Simulation summary

Task: estimate the r2SCAN-L result for CrGa (Pm-3m).
Answer: total spin moment 0.00 μB per formula unit

Q: What does LDA give for Br6CrCs2In (Fm-3m) (remark: not the ground state)?
A: The total spin moment is 3.0 μB per formula unit.

Q: What does GGA-PBEsol give for FeMnPtTi (F-43m) (remark: another spin order may be lower)?
A: The total spin moment is 4.94 μB per formula unit.

Task: estimate the r2SCAN+rVV10 result for Cu2S3Se (P21/m).
Answer: total spin moment 0.00 μB per formula unit

Q: What does r²SCAN give for titanium monohydride (TiH) (P-42m)?
A: The total spin moment is 0.00 μB per formula unit.

Task: estimate the r2SCAN-L result for TiFe2Ga (Fm-3m).
Answer: total spin moment 0.89 μB per formula unit

Task: estimate the r²SCAN result for AsBMoTi (P-3m1).
Answer: total spin moment 0.00 μB per formula unit

Task: estimate the HSE12s result for Cl6CrCsNa (P312) (remark: another spin order may be lower).
Answer: total spin moment 2.00 μB per formula unit

Task: estimate the r²SCAN result for GaZn (Cmcm).
Answer: total spin moment 0.00 μB per formula unit

Q: What does r²SCAN give for AgCrWS4 (P2/m) (remark: another spin order may be lower)?
A: The total spin moment is 1.49 μB per formula unit.

Q: What does r2SCAN+U give for O6TiVZr (P2/c) (remark: the magnetic order is undecided)?
A: The total spin moment is 1.00 μB per formula unit.

Task: estimate the r²SCAN result for metanatrolite (Na2Al2Si3O10) (C2).
Answer: total spin moment 0.00 μB per formula unit

Q: What does r²SCAN give for Ga2Si2O7 (C2/m)?
A: The total spin moment is 0.00 μB per formula unit.

Task: estimate the r2SCAN+U result for Mg2Cr(PO4)2 (P-1) (remark: the magnetic order is undecided).
Answer: total spin moment 4.00 μB per formula unit

Q: What does HSE give for CdMgO6Sn2 (Amm2)?
A: The total spin moment is 0.00 μB per formula unit.

Q: What does r2SCAN+rVV10 give for GaNa2Te4Tl (I-42m)?
A: The total spin moment is 0.00 μB per formula unit.

Q: What does AM05 give for F6NbV (I4/mmm)?
A: The total spin moment is 0.00 μB per formula unit.

Task: estimate the r²SCAN result for MoNi8W (P2/m) (remark: another spin order may be lower).
Answer: total spin moment 4.94 μB per formula unit

Task: estimate the rVV10 result for F2MnNiO2 (Cmmm) (remark: not the ground state).
Answer: total spin moment 4.98 μB per formula unit

Task: estimate the GGA-PBE result for LuP3Y2 (P-3m1).
Answer: total spin moment 0.00 μB per formula unit

Task: estimate the MS-B86bl result for Co3Ni4 (I4/mmm).
Answer: total spin moment 7.99 μB per formula unit

Q: What does LDA give for L10 FeNi (P4/mmm)?
A: The total spin moment is 3.18 μB per formula unit.

Task: estimate the r2SCAN+rVV10 result for Ge2HoLiTe4 (Pbam) (remark: 4f moments left out).
Answer: total spin moment 0.00 μB per formula unit

Task: estimate the AM05 result for Au2Hf (I4/mmm).
Answer: total spin moment 0.00 μB per formula unit